| crystal | symmetry | method | computed band gap E_g [eV] |
|---|---|---|---|
| C14H16N2O5S | P-1, No. 2 | HSE06 | 3.9 |